First-principles data

Compound	Space group	Case	Theory	Remark	Result
monoclinic RbAg3S2 (rubidium silver sulfide)	C2/m, monoclinic	-	r2SCAN+SOC	The undoped crystal's own electrons and holes change the coefficient by 10 μV/K or more up to 10¹⁸ per cm³ at 600 K and up to 10¹⁹ at 900 K, and the second set's often at heavier doping and lower temperature too. Those values, of which some even have their sign reversed, hang on the gap, and on giving electrons and holes the same relaxation time. r2SCAN usually makes a gap too narrow. HSE06 gives these bands a gap of 1.15 eV	thermoelectric power of the undoped crystal along its lowest-resistivity direction at 600 K 12 uV/K; thermoelectric power of the undoped crystal along its lowest-resistivity direction at 900 K 23 uV/K; intrinsic thermopower along the second most conductive direction at room temperature -933 uV/K; intrinsic thermopower along the second most conductive direction at 600 K -512 uV/K; intrinsic thermopower along the second most conductive direction at 900 K -364 uV/K
tetragonal Al2WTe4 (aluminum tungsten telluride)	P422, tetragonal	-	r2SCAN+rVV10	-	ρ 5.96 g/cc; E_coh per atom 3.88 eV/atom
tetragonal Mg-Hf-Ir compound MgHfIr2	P4/mmm, tetragonal	-	DFT (r2SCAN)	-	real part of the dielectric function at 633 nm -0.81; imaginary part of the dielectric constant at a wavelength of 633 nm 25
Fm-3m Li2Se(110) on P3221 SiO2(01-11)	-	-	r2SCAN+rVV10	-	minimum atom–atom distance between film and substrate 1.79 Å
tetragonal SrCaZnN2 (strontium calcium zinc nitride)	I4mm, tetragonal	-	DFT (r2SCAN)	-	longitudinal e_max 0.60 C m⁻²; longitudinal d_max 4.3 pC/N; largest shear component of the piezoelectric strain tensor 6.5 pC/N; absolute hydrostatic piezoelectric constant dh 2.2 pC/N; maximum longitudinal piezoelectric voltage coefficient 31.9 mV m/N; maximum thickness-mode electromechanical coupling coefficient k_t² 1.3 %
monoclinic FrGdMo2O8 (francium gadolinium molybdenum oxide)	P2/c, monoclinic	-	hybrid DFT (HSE06)	-	calculated Eg^dir 5.08 eV; calculated band gap in the presence of spin-orbit coupling 5.07 eV
orthorhombic Ba2CaF6 (barium calcium fluoride)	Immm, orthorhombic	Li_Ca defect, in the growth that favours it most	r2SCAN with HSE06 band edges	further charges may be stable	formation energy for EF in the middle of the band gap -0.69 eV
monoclinic C2 N2 Se2 Zn1	P21/c, monoclinic	-	HSE06+D3(BJ)	-	calculated electronic band gap 3.52 eV
Ba2OsC2	C2/m	-	DFT (r2SCAN)	-	ρ 6.92 g/cc; decomposition energy ΔEd (compound minus competing phases) 126 meV per atom; E_coh per atom 5.45 eV/atom
rhombohedral B1 Cl2 Zr2	R-3m, rhombohedral	-	r2SCAN+rVV10	-	wavelength of the reflectance dip 480 nm; dip reflectance 18 %
CaVO2	R-3m	temperature: 300, mass of: Ca, mass: 6.9	Boltzmann equation in the hybrid HSE06, with Ca's mass set to 6.9	without scattering by spins	HSE06 phonon thermal conductivity in the b direction at room temperature from Boltzmann transport theory with one element's mass artificially altered 29.65 W/(m K); κ_lat,c (300 K, BTE, HSE06, mass substitution on one element) 24.15 W/(m K)
cubic calcium fluoride	-	La_Ca–V_F	DFT (r2SCAN)	-	E_bind ((La_Ca-V_F)¹⁺ from La_Ca¹⁺ + V_F⁰, > 0 is attractive) 0.15 eV; E_bind ((La_Ca-V_F)⁰ from La_Ca¹⁺ + V_F¹⁻, > 0 is attractive) 0.99 eV; E_bind ((La_Ca-V_F)¹⁻ from La_Ca⁰ + V_F¹⁻, > 0 is attractive) 0.69 eV
half-Heusler TaCoSn	-	at 300 K	DFT (r2SCAN)	-	median MFP of heat-carrying phonons 56 nm; median group speed of heat-conducting phonon modes 2.7 km s⁻¹; τ_median of heat-conducting phonons 20 ps
Sc2ZrN3	Immm	-1.5% uniaxial strain along [010], other dimensions held	HSE12s	-	lowest zone-center optical phonon frequency (negative if imaginary) 226.5 cm-1
trigonal As2 O8 Sn1 Sr1	P-3, trigonal	-	DFT (r2SCAN)	-	dE_g/dP 35.6 meV/GPa; calculated band-gap deformation potential dE_g/d ln V -1.77 eV; calculated volume deformation potential of the minimum direct band gap -1.59 eV; bulk modulus −V(∂P/∂V) 49.9 GPa
monoclinic Bi1 Sb1 Te3	P2/m, monoclinic	at 1.5 GPa	rVV10	-	lowest zone-center optical phonon frequency (negative if imaginary) 36.94 cm-1